First-principles data

When Fd-3m YNi2(100) on Fm-3m SrO(100) is calculated with r2SCAN+rVV10 with HSE06 band edges (remark: this method failed a lab check: a barrier's change between two metals on one substrate), the n-type Schottky barrier height is 0.888 eV and the p-type Schottky barrier height is 3.89 eV.

When Mo(110)/rutile-structured SnO2(110) is calculated with r2SCAN+rVV10 with HSE06 band edges, the n-type Schottky barrier height is -0.36 eV.

When P63/mmc Ti2AlC(0001)/Fm-3m BaO(100) is calculated with r2SCAN+rVV10 with HSE06 band edges (remark: this method failed a lab check: a barrier's change between two metals on one substrate), the n-type Schottky barrier height is -0.125 eV and the p-type Schottky barrier height is 3.35 eV.

We ran r2SCAN with HSE06 band edges on GaP(100) covered by Nb2AlC (remark: this method failed its lab check) and found that its n-type Schottky barrier height is 0.98 eV and its p-type Schottky barrier height is 1.25 eV.

We ran r2SCAN+rVV10 with HSE06 band edges on Pd(111) on Ta2O5(100) (B-type pentoxide structure) and found that its n-type Schottky barrier height is 1.18 eV.

When Cmcm YGe3(021)/F-43m BeS(110) is calculated with r2SCAN+rVV10 with HSE06 band edges (remark: this method failed a lab check: a barrier's change between two metals on one substrate), the n-type Schottky barrier height is 1.55 eV and the p-type Schottky barrier height is 2.53 eV.

When Al(111)/fluorite-structured BaF2(111) is calculated with r2SCAN+rVV10 with HSE06 band edges, the n-type Schottky barrier height is 2.23 eV.

When GaN(10-10) covered by ZrIr2 is calculated with r2SCAN with HSE06 band edges (remark: this method failed its lab check), the n-type Schottky barrier height is 1.00 eV and the p-type Schottky barrier height is 2.15 eV.

We ran r2SCAN+rVV10 with HSE06 band edges on Fm-3m Au(100)/Pnma SrIn2O4(100) (remark: this method failed a lab check: a barrier's change between two metals on one substrate) and found that its n-type Schottky barrier height is 1.24 eV and its p-type Schottky barrier height is 2.25 eV.

We ran DFT-r2SCAN on Si in place of Ga at the interface of Au(001) on GaAs(001) (1.56×10¹⁴ per cm²) (remark: a lone dopant may differ; an idealized interface; this method failed its lab check on Si and Ge) and found that its n-type SBH is 0.46 eV and its SBH for holes is 0.50 eV.

We ran r2SCAN+rVV10 with HSE06 band edges on Pm-3m NbRh3(100) on Fd-3m ZnGa2O4(100) (remark: this method failed a lab check: a barrier's change between two metals on one substrate) and found that its n-type Schottky barrier height is 0.70 eV and its p-type Schottky barrier height is 3.72 eV.

When I41/amd MoB(001)/Fm-3m KCl(100), coincidence cell 2 is calculated with r2SCAN+rVV10 with HSE06 band edges (remark: this method failed a lab check: a barrier's change between two metals on one substrate), the n-type Schottky barrier height is 2.73 eV and the p-type Schottky barrier height is 3.86 eV.